DFT results

| crystal | space group | functional | remark | result |
|---|---|---|---|---|
| C49 TiSi2 | Cmcm | r²SCAN | - | cell volume 169.9 Å³; number of atoms in the cell 12; volume per atom 14.16 Å³ |
| rocksalt SnP | Fm-3m, cubic | r²SCAN | - | cell volume V 171.5 Å³; number of atoms in the cell 8 |
| Fr<sub>4</sub>NpF<sub>10</sub> | I4/m, tetragonal | r2SCAN+U | - | volume of the conventional unit cell 744.9 Å³; number of formula units Z 2; volume per atom 24.83 Å³ |
| Fe<sub>2</sub>Te<sub>3</sub> | R-3, rhombohedral | PBEsol | - | volume of the unit cell (hexagonal axes) 596.9 Å³; number of atoms in the cell 30 |
| L12 TiNi3 | Pm-3m | SevenNet-0 (machine-learned potential) | - | volume of the conventional unit cell (4 atoms) 46.93 Å³ |
| Au<sub>2</sub>SnSb | P4/mmm, tetragonal | HSE06 | - | unit-cell volume (Z = 1) 92.22 Å³; volume per atom 23.05 Å³ |
| Na<sub>3</sub>Sc<sub>3</sub>TiTe<sub>8</sub> | R-3m, rhombohedral | r2SCAN+rVV10 | - | cell volume (hexagonal axes) 1328 Å³; number of atoms in the cell 45 |
| Ge7Sn3 | Imm2 | PBE | - | unit-cell volume 552.9 Å³; number of atoms in the cell 20 |
| TaAlF<sub>5</sub> | Immm, orthorhombic | r²SCAN | doubtful: a missing or small moment may come from starting with too little spin, or none | volume of the unit cell 177.5 Å³; number of atoms in the cell 14; volume per atom 12.68 Å³ |
| GaNbO<sub>4</sub> | C2/m, monoclinic | PET-OMAD-S+D3(BJ) (machine-learned potential) | - | unit cell volume 295.7 Å³; number of atoms in the cell 24 |
| Cd<sub>2</sub>ZnF<sub>6</sub> | Immm, orthorhombic | rev-vdW-DF2 | - | conventional cell volume (18 atoms) 224.7 Å³ |
| Mg<sub>2</sub>ZrAgAuGa<sub>2</sub> | P2/m, monoclinic | PET-MAD-S 1.6 (machine-learned potential) | - | unit-cell volume 263.0 Å³; number of atoms in the cell 14 |
| Y<sub>2</sub>ZrNiCu<sub>2</sub>Al<sub>3</sub> | Amm2, orthorhombic | HSE12s | - | conventional cell volume 326.5 Å³; number of formula units Z 2 |
| RuNbO<sub>4</sub> | Cmmm, orthorhombic | PBEsol | - | volume of the conventional unit cell 132.4 Å³; number of atoms in the cell 12; volume per atom 11.03 Å³ |
| NiCu<sub>2</sub> | Fm-3m, cubic | PBEsol | - | unit cell volume 155.8 Å³; number of atoms in the cell 12 |
| Ti<sub>5</sub>Pb<sub>3</sub> | P6<sub>3</sub>/mcm, hexagonal | r²SCAN | - | cell volume V (Z = 2) 319.6 Å³ |
| BPN<sub>3</sub>H<sub>9</sub> | P2<sub>1</sub>/c, monoclinic | r2SCAN+rVV10 | - | unit cell volume 491.1 Å³; number of formula units Z 4 |
| Sr<sub>3</sub>Mn<sub>4</sub>O<sub>12</sub> | P-3m1, trigonal | r2SCAN+U | - | cell volume 233.5 Å³; number of atoms in the cell 19 |
| BaSc<sub>2</sub>Sn<sub>3</sub> | P-3m1, trigonal | r²SCAN | - | volume of the conventional unit cell 180.8 Å³; number of atoms in the cell 6; volume per atom 30.13 Å³ |
| CdSnSe<sub>2</sub> | P4/mmm, tetragonal | MS-PBEl | - | unit-cell volume 100.8 Å³; number of formula units Z 1 |
| K<sub>4</sub>MgCdSn<sub>2</sub> | P-6m2, hexagonal | r²SCAN | - | volume of the unit cell 289.4 Å³; number of formula units Z 1 |
| Zr<sub>2</sub>TiS<sub>4</sub> | C2/m, monoclinic | r²SCAN | - | volume of the unit cell 271.6 Å³; number of formula units Z 2; volume per atom 19.40 Å³ |
| zincblende HgSe | F-43m, cubic | MS-PBEl | - | unit cell volume (Z = 4) 239.1 Å³ |
| NaZnSeH | R-3m, rhombohedral | rev-vdW-DF2 | - | unit cell volume (hexagonal axes) 445.2 Å³; number of formula units Z 6 |
| 4H-SiC | - | PET-MAD-S 1.6+D3(BJ) (machine-learned potential) | - | unit cell volume (Z = 4) 81.97 Å³ |
| Ce4Fe3B6 | R-3m | r²SCAN | - | cell volume V (hexagonal axes, 39 atoms) 538.2 Å³; volume per atom 13.80 Å³ |
| Ti<sub>3</sub>Au<sub>3</sub>Zn<sub>3</sub>Al<sub>2</sub>Ga | P-1, triclinic | PBEsol | - | cell volume V (12 atoms) 184.2 Å³; volume per atom 15.35 Å³ |
| TiHgB | P-3m1, trigonal | r²SCAN | - | volume of the unit cell (6 atoms) 84.78 Å³; volume per atom 14.13 Å³ |
| K<sub>3</sub>MnNiO<sub>4</sub> | Cmcm, orthorhombic | PBE+U | - | volume of the unit cell (Z = 4) 630.0 Å³; volume per atom 17.50 Å³ |
| Ta<sub>2</sub>Nb<sub>4</sub>Si<sub>5</sub> | Ibam, orthorhombic | r²SCAN | - | cell volume 689.5 Å³; number of formula units Z 4 |
| V3Co | Pm-3n | r²SCAN | - | unit cell volume 98.32 Å³; number of formula units Z 2 |
| berthierite (FeSb2S4) | Pnma | PBE0 | - | unit cell volume (28 atoms) 643.4 Å³ |